r²SCAN+U ΔSCF, scaled to measurement run on BaCaSiS4 in Pnma finished: estimated lowest Eu²⁺ 4f→5d absorption energy = 2.74 eV